DFT results

Compound, Space group, Method, Mean atoms-in-molecules (AIM) basin volume for Cs [Å^3], Mean atoms-in-molecules (AIM) basin volume for Lu [Å^3], Mean atoms-in-molecules (AIM) basin volume for Co [Å^3], Mean atoms-in-molecules (AIM) basin volume for Se [Å^3]
orthorhombic CsLuCoSe3, Cmcm, r2SCAN+rVV10, 36.8, 14.2, 13.7, 35.0